* tetragonal KAg2SbS4 (space group I-42m), mobile holes (h⁺): r²SCAN + spin-orbit coupling (remark: The undoped crystal's own electrons and holes change the coefficient by 10 μV/K or more up to 10¹⁹ per cm³ at 900 K, and the second set's often at heavier doping and lower temperature too. Those values hang on the gap, and on giving electrons and holes the same relaxation time. r2SCAN usually makes a gap too narrow. HSE06 gives these bands a gap of 1.28 eV) maximum PF/τ at room temperature 7.3 ×10¹⁰ W/(m K² s), maximum PF/τ at 600 K 19 ×10¹⁰ W/(m K² s), maximum PF/τ at 900 K 29 ×10¹⁰ W/(m K² s)
* Zr3GaC (space group Cmcm): HSE06 volume per atom 17.7 Å³/atom
* CaNiZn (space group C2/m): r2SCAN 46 component of the elastic stiffness tensor in Voigt notation 11.5 GPa
* Ba2CoIr3O12 (space group C2/m): r²SCAN+U modulus of rigidity 64.6 GPa, E 163 GPa, Poisson's coefficient ν 0.26, crystal density 7.60 g cm⁻³, B 113 GPa
* tetragonal Ti3Mo2Pt (space group P4/mmm), under 2 GPa: EAM (force field) lowest Γ-point phonon frequency excluding acoustic modes (imaginary reported as negative) 94.41 cm⁻¹
* orthorhombic zirconium nitride bromide (space group Pmmn), at T = 300 K: r²SCAN+rVV10 κ_L along a in a single 100 nm grain 9.5 W/(m K), b-axis lattice thermal conductivity of a single 100 nm grain 6.9 W/(m K), lattice contribution to the thermal conductivity along c within one grain of size 100 nm 0.50 W/(m K)
* hexagonal MoCu2Al (space group P6_3/mmc): HSE06 theoretical E_gap 0.00 eV
* tetragonal AgSbSn2 (space group P4/mmm): HSE06 density of states N(E) averaged over approximately E_F ± 0.2 eV 0.562 states/eV per atom, Fermi velocity averaged over the Fermi surface 8.190 10⁵ m/s
* tetragonal Co3Ni2 (space group P4/mmm): r2SCAN width of the hyperbolic frequency range 0.00 eV, average imaginary part of the interband relative permittivity (800–2500 nm) 37
* tetragonal MgGa2SiN4 (space group I-42m): an optimally tuned hybrid (PBE-based, with a spin-orbit correction) theoretical direct–fundamental bandgap difference (optimally tuned hybrid functional) 0.18 eV
* tetragonal SrCaYBiO6 (space group P-4n2): HSE06 theoretical E_gap 3.82 eV
* tetragonal Ti3Ni12Si (space group P4/mmm): r2SCAN volume per atom 11.1 Å³/atom